First-principles data

With DFT (LDA), we obtain for TaAs [P-6m2] a volume of the unit cell (Z = 1) of 33.42 Å³.

With r²SCAN+rVV10, we obtain for Rb4RhSCl12 [P4/mmm] a volume of the conventional unit cell of 468.5 Å³ and a number of formula units Z of 1.

With DFT-r2SCAN, we obtain for CuMn2Te2 [P4mm] a cell volume V of 111.4 Å³ and a number of atoms in the cell of 5.

Calculations on NiTi2Te6 [P-3m1] with DFT-r2SCAN yield a cell volume V of 242.6 Å³ and a number of atoms in the cell of 9.

Calculations on CaLaCo4Ge4 [P4/mmm] with DFT-PBEsol yield a volume of the unit cell of 161.0 Å³ and a number of atoms in the cell of 10.

Calculations on Al4B3P3As4 [R3m] with DFT-PBEsol yield a volume of the unit cell (hexagonal axes, Z = 3) of 749.5 Å³.

With DFT-r2SCAN, we obtain for LiNi4O5 [C2/m] a volume of the conventional unit cell of 350.8 Å³ and a number of atoms in the cell of 40.

With r²SCAN+D3, we obtain for C14 TiCr2 a volume of the conventional unit cell of 156.6 Å³ and a number of formula units Z of 4.

Calculations on Pt3Ni4Ge3Si [P3m1] with MACE-MPA-0 (machine-learned potential) yield a unit cell volume of 159.6 Å³ and a number of formula units Z of 1.

Calculations on 2H-molybdenum ditelluride with r²SCAN+rVV10 yield a unit cell volume (6 atoms) of 154.7 Å³.

With DFT-r2SCAN, we obtain for Mg2NF [I41/amd] a volume of the conventional unit cell (16 atoms) of 175.0 Å³.

With DFT-PBE, we obtain for Co2Al13Sn [Amm2] a volume of the unit cell (32 atoms) of 516.7 Å³.

Calculations on NdPd2Pt3 [P6/mmm] with DFT-r2SCAN yield a volume of the conventional unit cell of 109.4 Å³ and a number of formula units Z of 1.

Calculations on In2CO [P3m1] with DFT-PBE yield a unit cell volume (4 atoms) of 68.32 Å³.

Calculations on α-arsenic with SevenNet-l3i5+D3(BJ) (machine-learned potential) yield a volume of the conventional unit cell (hexagonal axes) of 127.7 Å³ and a number of atoms in the cell of 6.

Calculations on mercury telluride [P42/mnm] with DFT-PBEsol yield a cell volume V of 292.8 Å³, a number of atoms in the cell of 8 and a volume per atom of 36.60 Å³.